Simulation summary

HSE06+D3(BJ) predicts that WHfS<sub>4</sub> in #35 has a calculated E<sub>gap</sub> of 0.00 eV.
r2SCAN shifted to the HSE06 gap gives K<sub>3</sub>NdSm<sub>2</sub>O<sub>6</sub> in #12 (remark: 4f levels left out) an absorption threshold for vertical transitions at α = 1 μm⁻¹ of 5.34 eV, a calculated offset of the absorption onset above the band gap of 0.11 eV, an absorption threshold for vertical transitions at α = 10 μm⁻¹ of 5.55 eV, a 589 nm absorption coefficient due to k-conserving transitions of 0.00 per μm and an ideal PCE at 0.5 μm absorber thickness (direct transitions only) of 0.0 %.
r2SCAN meta-GGA predicts that Y<sub>6</sub>PdSe<sub>5</sub> in #12 has a real permittivity ε′ at 633 nm of -4.2 and an imaginary part of the dielectric function at 633 nm of 7.3.
r2SCAN meta-GGA predicts that FePd2Pt9 in P4/mmm has a relative change in magnetic moment per unit volumetric strain, (dM/M)/(dV/V) of 0.86 and a bulk modulus of 248 GPa.
r2SCAN meta-GGA gives KZrS<sub>2</sub> in #166 a N(E<sub>F</sub>) of 0.41 per eV per atom.
HSE06 hybrid DFT gives HfPd<sub>5</sub> in #65 an average DOS within approximately ±0.2 eV of the Fermi level of 0.208 states/eV per atom.
r2SCAN+U predicts that a (010) slab of Ba<sub>5</sub>Mo<sub>2</sub>O<sub>10</sub> in #9 (terminated by half a layer of Ba<sub>4</sub>O<sub>2</sub>, with O beneath) has an O surface-atom displacement along the outward normal, referenced to the slab center of -0.16 Å.
r2SCAN meta-GGA predicts that BiAlAsO<sub>6</sub> in #163 has a real permittivity ε′ at 633 nm of 4.0 and an imaginary part of the dielectric function at 633 nm of 1.4.
r2SCAN+rVV10 gives Lu<sub>5</sub>Sn<sub>3</sub>O in #140 (remark: the magnetic order is undecided) a magnetic moment per atom of 0.13 μB per atom.
r2SCAN meta-GGA predicts that Ti3Ga4 in I4/mmm has a shear modulus G of 69.9 GPa, a Young's modulus E of 176 GPa, a Poisson ratio of 0.26, a mass density of 6.27 g/cm³, a bulk modulus of 119 GPa and a universal anisotropy index A^U of 0.45.
HSE06 hybrid DFT gives a nearest-neighbor N<sub>C</sub>–C<sub>i</sub> pair in diamond (C) (remark: shallow levels aren't counted) a maximum stable charge of 1 e and a lowest stable q of -1 e.
r2SCAN meta-GGA predicts that W<sub>2</sub>BeB in #38 has a B<sub>0</sub> of 313 GPa.
r2SCAN meta-GGA predicts that a (310) slab of NaAlTe<sub>2</sub> in #23 has a surface formation energy of 0.13 J m-2.
r2SCAN meta-GGA predicts that Na<sub>10</sub>Ni<sub>7</sub>Al<sub>12</sub>O<sub>36</sub> in #5 (remark: the magnetic order is undecided) has a magnetic moment per atom of 0.03 μB per atom.
r2SCAN meta-GGA predicts that Y<sub>2</sub>PdGe<sub>2</sub> in #12 has a magnetic moment per atom of 0.11 μB per atom.
r2SCAN meta-GGA gives Cs<sub>2</sub>NaAu<sub>3</sub>F<sub>12</sub> in #148 an electric field gradient V<sub>zz</sub> at Cs of 4.31 ×10²¹ V/m², a η of the EFG at Cs of 0.00, a Cs quadrupolar coupling constant C<sub>Q</sub> (absolute value) of 0.358 MHz, a position of the highest-frequency peak in the cesium NQR spectrum of 0.077 MHz, an electric field gradient V<sub>zz</sub> at Na of -0.44 ×10²¹ V/m² and a η of the EFG at Na of 0.00.
r2SCAN + SOC gives ZrFeNiAl in #216 a nickel orbital moment m<sub>orb</sub> for S ∥ c of 0.023 μB and a m<sub>L</sub>(Ni) with spins along the a direction of 0.012 μB.
r2SCAN meta-GGA predicts that Sr<sub>5</sub>Ta<sub>4</sub>O<sub>15</sub> in #165 has a heat of formation of -3.33 eV per atom.
r2SCAN meta-GGA gives Zr<sub>3</sub>Zn<sub>2</sub>Ga<sub>4</sub> in #12 an average imaginary part of the interband relative permittivity (800–2500 nm) of 27.
r2SCAN+rVV10 gives zinc-blende CdS an elastic stiffness coefficient c<sub>33</sub> of 74.3 GPa, an elastic stiffness coefficient c<sub>44</sub> of 24.7 GPa and an elastic stiffness coefficient c<sub>66</sub> of 24.7 GPa.
r2SCAN meta-GGA gives CoNiAl<sub>2</sub> in #123 a N(E<sub>F</sub>) of 0.25 per eV per atom.
r2SCAN + SOC predicts that NbNiB<sub>2</sub> in #62 (remark: The undoped crystal's own electrons and holes change the coefficient by 10 μV/K or more up to 10²¹ per cm³ at 300 K, up to 10²¹ at 600 K and up to 10²¹ at 900 K, and the second set's often at heavier doping and lower temperature too. Those values, of which some even have their sign reversed, hang on the overlap, and on giving electrons and holes the same relaxation time. r2SCAN can close a real gap) has an undoped Seebeck coefficient α at 900 K (scattering rate ∝ DOS) of -4 uV/K.
r2SCAN meta-GGA predicts that Hf<sub>2</sub>AsPS<sub>2</sub> in #44 has an average partial charge on hafnium by Bader partitioning of 2.02 e, an average partial charge on arsenic by Bader partitioning of -0.75 e, an average partial charge on phosphorus by Bader partitioning of -0.99 e and an average partial charge on sulfur by Bader partitioning of -1.14 e.
HSE06+D3(BJ) gives CH<sub>8</sub>N<sub>4</sub>O<sub>4</sub>S in #2 (1.5 GPa) a calculated E<sub>g</sub> (direct) of 7.059 eV and a harmonic mean of the directional hole effective masses of 4.769 m_e.